DFT results

a calculation of effective masses (r2SCAN on HSE06's structure, without spin-orbit coupling) run on spinel HgAl2Se4 finished: minimum eigenvalue of the hole effective-mass tensor = 0.56 m0, maximum eigenvalue of the hole effective-mass tensor = 0.56 m0, VB1–VB2 splitting at the VBM = 0.44 eV, smallest splitting between the lowest and next conduction bands near the conduction band minimum = 0.36 eV, minimum VB1–VB2 splitting over states near the VBM = 0.00 eV, mean m* of the heavier charge carrier (r²SCAN) = 0.56 m0
DFT (PBE) run on Ag3Cu3Sn2 (#6), (001) plane strained biaxially by -3% finished: electronic DOS in a window of about ±0.2 eV centered on the Fermi energy = 0.255 states/eV per atom
DFT (r2SCAN) run on Fe3Pt (P4/mbm) finished: calculated Eg = 0.0 eV
DFT (PBEsol) run on Cd2SSe (#115) finished: CBM effective mass = 0.08 m0
BLYP+D3(BJ) run on In2O3 (#148), applied [0001]–[11-20] shear of +1.8% finished: CBM effective mass = 0.14 m0 [expt.: unstrained In2O3 (Ia-3): electron mass = 0.3 m_e (density-of-states)]
isotropic Eliashberg theory in PBEsol run on Ba2Pt (#166) finished: isotropic Migdal–Eliashberg critical temperature = 0.0 K
hybrid DFT (HSE06) run on Ir4TeS5 (#18) finished: calculated smallest direct band-gap energy Eg,dir = 1.30 eV
DFT (r2SCAN) run on AgInGeSe4 (#62) finished: ρ_calc = 5.66 g cm⁻³, signed distance to the hull of all other phases (positive above) = 90 meV/atom, cohesive energy Ec = 3.11 eV atom⁻¹, total DOS at the Fermi energy = 0.03 per eV per atom
DFT (PBE) run on Ca2Zr3Ni5Sb5 (#44) finished: ρ_calc = 6.89 g cm⁻³, signed distance to the hull of all other phases (positive above) = -13 meV/atom, cohesive energy Ec = 4.69 eV atom⁻¹, total DOS at the Fermi energy = 0.31 per eV per atom
DFT (r2SCAN) run on FeWN2 (#194) finished: saturation magnetisation μ_0M_s = 0.00 T, abs((N_↑ − N_↓)/(N_↑ + N_↓)) at EF = 0.0 %, energetic preference for ferromagnetism over the lowest-lying alternative ordering = -39 meV per magnetic atom
optB88-vdW run on LiCuO2 (#12) finished: V/N = 10 A^3/atom
DFT (r2SCAN) run on RbLaO2 (#166) finished: E_form = -2.8 eV atom⁻¹